Q: What does DFT (PBEsol) give for Ag2HgSiS2Te2 [C2] (remark: doubtful)?
A: The directionally averaged hole effective mass (harmonic mean) is 0.803 m0.

Task: estimate the DFT (PBEsol) result for Mg3Cd3Se4Te2 [P3m1].
Answer: directionally averaged hole effective mass (harmonic mean) 0.294 m0, shear modulus (VRH average) 14.15 GPa, Hill-averaged Young's modulus 38.45 GPa, single-crystal elastic constant C11 69.08 GPa and single-crystal elastic constant C12 35.78 GPa

Task: estimate the r2SCAN+D3(BJ) result for C4H9PO4Se [Pc].
Answer: directionally averaged hole effective mass (harmonic mean) 1.482 m0

Q: What does mTASK give for LiHfIrGe [F-43m]?
A: The directionally averaged hole effective mass (harmonic mean) is 0.592 m0.

Q: What does r2SCAN meta-GGA give for RbCaCO3F [P-6m2] (remark: doubtful)?
A: The directionally averaged hole effective mass (harmonic mean) is 1.611 m0.

Q: What does DFT (PBEsol) give for KNaTeBr2Cl4 [C2] (remark: doubtful)?
A: The directionally averaged hole effective mass (harmonic mean) is 2.733 m0.

Task: estimate the rev-vdW-DF2 result for ZrPt2Se5Te [Cm] (remark: doubtful: the gap is so narrow that the bands may be inverted).
Answer: directionally averaged hole effective mass (harmonic mean) 0.689 m0

Q: What does DFT-LDA give for C4H9NO4Se [Pc]?
A: The directionally averaged hole effective mass (harmonic mean) is 2.308 m0.

Q: What does DFT (PBEsol) give for ordered Ag3TeSe3Br0.5Cl0.5 [R3m]?
A: The directionally averaged hole effective mass (harmonic mean) is 0.711 m0 and the ΔH_mix relative to Ag3TeSe3Br (R3m) and Ag3TeSe3Cl (R3m) is -0.227 meV per atom.

Q: What does DFT (PBEsol) give for ordered CdSiP0.5As1.5 [C2]?
A: The directionally averaged hole effective mass (harmonic mean) is 0.147 m0, the shear modulus (VRH average) is 34.46 GPa, the Hill-averaged Young's modulus is 89.07 GPa, the ν_VRH is 0.292, the polycrystalline longitudinal sound velocity is 4.919 km/s and the transverse wave speed cT in a polycrystalline solid is 2.665 km/s.

Q: What does r2SCAN meta-GGA give for BeSnPAs [I212121]?
A: The directionally averaged hole effective mass (harmonic mean) is 0.204 m0.

Q: What does DFT (PBEsol) give for ordered RbLiSe0.5Te0.5 [P4mm] (remark: doubtful)?
A: The directionally averaged hole effective mass (harmonic mean) is 0.796 m0.

Task: estimate the r2SCAN meta-GGA result for Mg2PbZn2Te5 [R3m].
Answer: directionally averaged hole effective mass (harmonic mean) 0.882 m0

Q: What does TPSS give for ordered GaP0.875Sb0.125 [I-42m] ((001) in-plane biaxial strain of +0.8%)?
A: The directionally averaged hole effective mass (harmonic mean) is 0.193 m0.

Task: estimate the optB88-vdW result for ordered InMo0.5W0.5N3 [R3].
Answer: directionally averaged hole effective mass (harmonic mean) 0.909 m0

Task: estimate the HSE06+D3 result for fcc Ar [Fm-3m] (remark: doubtful).
Answer: directionally averaged hole effective mass (harmonic mean) 3.355 m0

Q: What does r2SCAN+rVV10 give for CdPbBr6 [R-3]?
A: The directionally averaged hole effective mass (harmonic mean) is 0.584 m0.

Q: What does r2SCAN+rVV10 give for Hf2Sn3S4Se6 [P3m1]?
A: The directionally averaged hole effective mass (harmonic mean) is 0.296 m0.

Q: What does DFT (PBEsol) give for AgBSiO4 [I-4] (remark: doubtful)?
A: The directionally averaged hole effective mass (harmonic mean) is 3.428 m0.

Q: What does EV93 give for KLaSnF6 [P3]?
A: The directionally averaged hole effective mass (harmonic mean) is 2.617 m0.

Task: estimate the DFT-LDA result for Sn3Pb5O8 [I4mm].
Answer: directionally averaged hole effective mass (harmonic mean) 2.844 m0

Task: estimate the r2SCAN meta-GGA result for Pb2H2O2ClBr [P3m1].
Answer: directionally averaged hole effective mass (harmonic mean) 1.757 m0

Q: What does EV93 give for AlIn3AsSb3 [Cm]?
A: The directionally averaged hole effective mass (harmonic mean) is 0.086 m0.

Q: What does r2SCAN+SOC give for NaScCdCl6 [P3] (remark: doubtful)?
A: The directionally averaged hole effective mass (harmonic mean) is 1.841 m0.